Compound	Symmetry	Theory	Bandgap computed using r2SCAN with SOC [eV]
RbZn2AsTe	I4mm, no. 107	r2SCAN with spin-orbit coupling	0.94